{"compound": "orthorhombic Ag2CdSnS2Se2", "space_group": "Fmm2", "method": "r2SCANh", "cell volume [Å³]": 836.7, "number of formula units Z": 4, "volume per atom [Å³]": 26.15}
{"compound": "InP", "method": "PET-OMat-S+D3(BJ) (machine-learned potential)", "conventional cell volume [Å³]": 204.5, "number of formula units Z": 4}
{"compound": "Mg2SiO4", "space_group": "Cmc21", "method": "DFT-r2SCAN", "cell volume (Z = 4) [Å³]": 242.7, "volume per atom [Å³]": 8.669}
{"compound": "Sc2MoGeC", "space_group": "Cmcm", "method": "DFT-r2SCAN", "volume of the conventional unit cell (20 atoms) [Å³]": 315.4, "volume per atom [Å³]": 15.77}